Calculated properties

Calculations on MoCu3RuNi3 (Aem2) with vdW-DF (remark: doubtful: it includes the strain energy of another functional's geometry) yield a ΔH$_f$ of 0.19 eV atom⁻¹.

Calculations on In$_\text{Cd}$ in Cd$_2$BeO$_3$ (Cmc2$_1$, No. 36) (at the chemical potential limit most favorable to the defect) with r2SCAN with HSE06 band edges (remark: further charges may be stable) yield an E$_{form}$ at the VBM (q = +1) of -2.19 eV and an E$_{form}$ at the VBM (q = 0) of -0.07 eV.

With HSE06, we obtain for the (010) surface plane of KBiO$_2$ (C2/c, No. 15) (outermost layer K, subsurface Bi, from the bulk band edges) a surface ionization potential of 4.33 eV.

Calculations on Pb$_2$GeSn (P3m1, No. 156) (-2.4% (0001) biaxial strain, out-of-plane dimension fixed) with HSE03 yield a calculated VBM–CBM gap of 0.00 eV.

With optB88-vdW, we obtain for Hf2ZrSnSe8 (P3m1) an average electron effective mass of 0.49 mₑ.

Calculations on Sc$_6$RhZn$_3$ (P2$_1$/m, No. 11) with r2SCAN yield a Sc 3d partial density of states at the Fermi level per eV per Sc atom of 0.81, a Rh 4d partial density of states at the Fermi level per eV per Rh atom of 0.17 and a Zn 3d partial density of states at the Fermi level per eV per Zn atom of 0.019.

With r2SCAN, we obtain for a-Sn–Ge–In–O (18.7 at.% Sn, 8 at.% Ge, 8 at.% In and 65.3 at.% O) (remark: a learned potential made the glass) a static dielectric constant of 12.925.

With r2SCAN with HSE06 band edges, we obtain for Gd$_\text{Ba}$ in Ba$_3$(AsO$_4$)$_2$ (R-3m, No. 166) (site at 0 0 0, multiplicity 3, Wyckoff letter a) (remark: 4f levels left out) an E$_{CBM}$ - E(-/+) of 2.01 eV.

Calculations on ZrCuGe (Pnma, No. 62) with r2SCAN yield an average volume per atom of 16.1 A^3/atom.

With PBEsol, we obtain for RhPtNiAl3 (P3m1) (-4.5% biaxial strain in the (0001) plane, other dimensions held) a ρ$_0$ × λ (∥ c) of 8.096 10⁻¹⁶ Ω m², a strain-induced change in total energy of 87.63 meV atom⁻¹ and a mean in-plane normal stress in the tension-positive convention of -26.44 GPa.

Calculations on GaAs (110)/cubic CdS (110) with HSE06 yield a valence band offset (GaAs relative to CdS) of 1.38 eV.

Calculations on Ba3FeRhO6 (R-3c) (at 600 K) with r2SCAN+U yield a κ$_L$ along a of 2.0 W m-1 K-1, a b-direction phonon thermal conductivity k$_{ph}$ of 2.0 W m-1 K-1 and a κ$_L$,c of 3.8 W m-1 K-1.

Calculations on Sc$_3$TiAl$_4$ (P4/mmm, No. 123) with r2SCAN yield a minimum titanium–aluminum bond distance d$_{min}$ of 2.76 Å and a minimum scandium–aluminum bond distance d$_{min}$ of 2.91 Å.

With r2SCAN, we obtain for K$_6$HfF$_{12}$ (R-3, No. 148) a calculated energy gap E$_g$ in the insulating spin channel of 7.45 eV.

Calculations on Tl$_3$Ca$_2$NpTe$_6$ (C2/m, No. 12) with r2SCAN+rVV10 yield a N(E$_F$) with SOC of 0.48 per eV per atom.

Calculations on UNCl (P4/nmm, No. 129) (under uniaxial strain of +3% in the [001] direction) with HISS yield a net spin moment of 0.67 μ_B/atom.

Calculations on La$_5$Gd$_3$O$_{12}$ (P1, No. 1) with r2SCAN yield an effective valence band density of states (300 K) of 3.7e+20 cm⁻³, a VB1–VB2 splitting in the spin channel of the VBM of 0.00 eV and a splitting between the highest spin-up and highest spin-down valence states of 0.06 eV.

With r2SCAN+rVV10 with HSE06 band edges, we obtain for V$_\text{Zn}$ in chalcopyrite-type ZnSnSb$_2$ (remark: further charges may be stable) an E(2-/0) - E$_{VBM}$ of 0.09 eV and an E$_{CBM}$ - E(2-/0) of 0.48 eV.

With r2SCAN, we obtain for the (10-14) surface plane of MgTi(BO$_3$)$_2$ (R-3, No. 148) a γ$_{surf}$ of 0.95 J/m^2.

Calculations on K$_2$LaIO$_6$ (Fm-3m, No. 225) with r2SCAN yield a highest O NQR frequency of 2.59 MHz.

With r2SCAN, we obtain for K2LiBP2O8 (#14) an average electron effective mass of 0.56 mₑ.

Calculations on PmSc(BO$_3$)$_2$ (R-3, No. 148) with r2SCAN yield a m$_h$* (ab plane) of 1.7 mₑ and a m*$_h$,∥c of 2.6 mₑ.

With r2SCAN+rVV10, we obtain for Cs3Ac3ThSe8 (R-3m) an rms vibrational amplitude of cesium in the c direction at 298 K of 0.125 Å, a Cs RMS displacement ⊥ c at 298 K of 0.170 Å, an rms vibrational amplitude of actinium in the c direction at 298 K of 0.130 Å, an Ac RMS displacement ⊥ c at 298 K of 0.094 Å, an rms vibrational amplitude of thorium in the c direction at 298 K of 0.115 Å and a Th RMS displacement ⊥ c at 298 K of 0.090 Å.

Calculations on V$_5$SiC$_2$ (I4/mcm, No. 140) with r2SCAN yield an unscreened free-carrier plasma energy ħω_p of 3.38 eV, a minimum principal-axis bare plasma energy ħω_p,min of 3.13 eV, an α$_s$ (opaque sample) of 42 %, a visible light transmission (VLT) through a 10 nm film of 21 % and a mean imaginary part of the interband dielectric function from 800 to 2500 nm of 43.

With r2SCAN, we obtain for Ti$_2$P (Pnma, No. 62) a 3d orbital population per Ti atom (occupied states) of 3.1, a normalized first moment of the occupied Ti 3d projected density of states about E$_F$ of -1.59 eV, a 3p orbital population per P atom (occupied states) of 3.9 and a normalized first moment of the occupied P 3p projected density of states about E$_F$ of -4.18 eV.

With optB88-vdW, we obtain for MnB$_2$ (Cmmm, No. 65) (remark: not the ground state) a net spin moment of 0.63 μ_B/atom. In the lab, MnB2 (P6/mmm) shows a saturation moment per atom of 0.19 μB (per Mn atom, corrected for Mn3B4 impurity).

Calculations on Mo$_3$C$_2$H (Immm, No. 71) with r2SCAN yield a ΔH$_f$ of -0.03 eV atom⁻¹.

With r2SCAN+U+rVV10, we obtain for Sr2MnSnCl8 (P2/m) an average volume per atom of 28.8 A^3/atom.

Calculations on V$_8$Fe (I4/mmm, No. 139) with r2SCAN yield an interband contribution to ε$_2$ at 0.5 eV of 80, an interband contribution to ε$_2$ at 0.75 eV of 49, an interband contribution to ε$_2$ at 1 eV of 39, an interband contribution to ε$_2$ at 1.25 eV of 33, an interband contribution to ε$_2$ at 1.5 eV of 28 and an interband contribution to ε$_2$ at 2 eV of 26.

Calculations on La$_2$Si$_4$CN$_6$ (Pnma, No. 62) with r2SCAN (remark: has imaginary modes; without LO-TO splitting) yield a highest Γ-point phonon frequency of 1033 1/cm.

With r2SCAN, we obtain for MnAl$_6$Si$_2$ (P-62m, No. 189) a largest local spin moment inside an integration sphere of 1.72 Bohr magnetons.

With r2SCAN+U, we obtain for RaSrBiFeO$_6$ (F-43m, No. 216) an E_above_hull of 29 meV atom⁻¹, a volumetric mass density of 7.98 g/cm3 and a ΔE$_f$ with SOC of -2.060 eV atom⁻¹.